compound, symmetry, method, CIELAB lightness, colour parameter a*, CIE b*, chroma (C*ab)
orthorhombic Ca1 Ga1 Sb1, Cmcm, r2SCAN+rVV10, 73, -3, -6, 7